DFT (r2SCAN) predicts that tungsten diarsenide (#12) has a bulk modulus B_0 of 160 GPa. r2SCAN+U gives NiBi2GeO6 (#146) a shear modulus of elasticity of 53.9 GPa, an E-modulus of 141 GPa, a Poisson's ratio ν of 0.31, a calculated density of 8.92 g/cm³, a bulk modulus of elasticity of 116 GPa and a universal elastic anisotropy index of 0.86. r2SCAN+rVV10 gives OsTl2Br4Cl2 (#12) a Néel point of 62 K, a T_MF of 83 K, a Curie-Weiss temperature θ_CW of -104 K, a magnon bandwidth of 24 meV, a highest magnon speed of 17 km/s and a lowest magnon velocity of 12 km/s. As measured, CHN (I4mm) has c = 4.34 Å (tetragonal, 193 K). HSE06+D3 gives tetragonal CHN a lattice constant c of 4.251 Å, a calculated density of 1.079 g/cm³, a mean NN distance of 1.105 Å, a shortest C nearest-neighbour distance of 1.083 Å and a longest C bond length in the first coordination shell of 1.149 Å. DFT (r2SCAN) predicts that an A15 SnMo3(100) slab has a specific surface energy of 2.09 J/m^2. DFT (r2SCAN) gives Ba2Ti4O9F2 (C2/m) (at 300 K) a phonon thermal conductivity of 3.5 W/(m K), a lattice thermal conductivity κ_pure of isotopically pure material of 3.5 W/(m K), a lattice contribution to the thermal conductivity with 100 nm grains of 2.7 W/(m K), a lattice thermal diffusivity α_L of 1.4 mm²/s, an isochoric heat capacity per unit volume of 2.55 MJ/(m³ K) and a heat-capacity-weighted phonon–phonon linewidth in per cent of frequency of 3.5. DFT (r2SCAN) gives InCo2Y2 (#71) a magnetic moment per atom of 0.40 Bohr magnetons per atom. r2SCAN+rVV10 gives In7GaP8 (F-43m) a K/G of 2.02, a v_l of 5.05 km/s, a shear wave velocity of 2.76 km/s, a Debye sound velocity v_D of 3.08 km/s, a Debye temperature θ_D of 314 K and a minimum phonon thermal conductivity of 0.69 W/(m K). r2SCAN with HSE06 band edges gives Li on the Sr site in scheelite strontium tungstate (#88) a ZPL position for electron capture by a center of charge 0 of 4.92 eV, a reorganization energy for electron capture by the q = 0 defect of 0.95 eV, an average phonon energy ⟨ħω⟩ for electron trapping at a defect of charge 0 of 70 meV, a Huang–Rhys factor S (lower bound, electron capture, q = 0) of 13.5, a classical ΔE_b for nonradiative electron capture at charge 0 of 4.17 eV and a luminescence band maximum for radiative capture of an electron by the defect with charge 0 of 3.98 eV. r2SCAN+rVV10 gives Am2Fr3Cl8 (#2) a shortest Am–Cl distance of 2.76 Å and a shortest Fr–Cl distance of 3.37 Å. r2SCAN+rVV10 gives Zr6CeO14 (#25) a calculated density of 6.27 g/cm³, a formation energy ΔE_cp relative to the most competing phases of 39 meV per atom and a cohesive energy of 7.57 eV/atom. DFT (r2SCAN) gives AuNb6Ta5 (#71) a Ta 5d projected DOS at the Fermi level (states/eV per Ta atom) of 0.82, a Nb 4d projected DOS at the Fermi level (states/eV per Nb atom) of 0.85 and an Au 5d projected DOS at the Fermi level (states/eV per Au atom) of 0.13.